Simulation summary

At the r²SCAN+U level, Gd5V2O12 (#5) shows an effective mass of holes in the c direction of 2.0 m0 and a hole eff. mass (b direction) of 2.5 m0.
At the r²SCAN+rVV10 level, WO2F2 (Cmcm) shows a mh* along a of 1.1 m0 and a hole eff. mass (b direction) of 1.2 m0.
According to r2SCAN meta-GGA, Mg2TcO4 (#44) has an effective mass of holes in the c direction of 2.4 m0, a hole eff. mass (b direction) of 6.7 m0 and a mh* along a of 7.2 m0.
At the r2SCAN meta-GGA level, Na2Cu2US4 (#12) shows a hole eff. mass (b direction) of 0.52 m0.
According to r2SCAN meta-GGA, AcScMoO6 (#149) has an ab-plane hole mass of 1.2 m0 and an effective mass of holes in the c direction of 1.4 m0.
According to r²SCAN+rVV10, Ba2SeF2 (#139) has an ab-plane hole mass of 0.79 m0.
According to r2SCAN meta-GGA, Sr2YInS5 (Cmc21) has an effective mass of holes in the c direction of 1.2 m0, a mh* along a of 1.4 m0 and a hole eff. mass (b direction) of 4.3 m0.
At the r²SCAN+rVV10 level, Cd5O4(OH)2 (P-3m1) shows an ab-plane hole mass of 1.1 m0 and an effective mass of holes in the c direction of 30 m0.
At the r²SCAN+U level, KMo(SO4)2 (#147) shows an ab-plane hole mass of 21 m0 and an effective mass of holes in the c direction of 41 m0.
At the r2SCAN meta-GGA level, RbCuMnS2 (#119) shows an ab-plane hole mass of 1.0 m0.
According to r²SCAN+rVV10, C17H12ClNO5 (#2) has a hole effective mass along [110] of 16 m0 and a mh* at 20° from [1−10] of 25 m0.
At the r2SCAN meta-GGA level, NaLiY2F8 (#63) shows a mh* along a of 4.3 m0, a hole eff. mass (b direction) of 7.1 m0 and an effective mass of holes in the c direction of 12 m0.
At the r2SCAN meta-GGA level, Rb2Sr2TeO6 (#12) shows a hole eff. mass (b direction) of 3.3 m0, a m* of holes at 7° from the a-axis of 5.2 m0 and a hole effective mass at 7° from the c* axis of 13 m0.
According to r²SCAN+rVV10, C14H12O2Se (#15) has a m* of holes at 5° from the a-axis of 4.9 m0, a hole eff. mass (b direction) of 6.3 m0 and a hole effective mass at 5° from the c* axis of 12 m0.
At the r²SCAN+U level, SrCoAs2O7 (#14) shows a m* of holes at 12° from the a-axis of 22 m0.
At the r2SCAN meta-GGA level, SrTiH5 (#62) shows a mh* along a of 1.2 m0, a hole eff. mass (b direction) of 3.1 m0 and an effective mass of holes in the c direction of 32 m0.